Simulation summary

At the HISS level, Nb3VAu2 (Pm) shows a calculated E_g of 0.0 eV.

According to PBE+D3, rock-salt EuTe (Fm3̄m) has a ΔH_f of -1.7 eV per atom. Experimentally, it has a formation enthalpy of -389.9 kJ/mol, or -2.021 eV/atom (rock-salt, 298 K).

According to r²SCAN+rVV10, monoclinic Ag₅PdTe₆ (C2/m) has a CIELAB lightness L* of 84, a CIE 1976 a* coordinate of -5, a b* of 40 and a C* of 41.

According to r2SCAN, rhombohedral Sr₃Y(BO₃)₃ (R3̄) has an atomic volume of 13 Å^3/atom.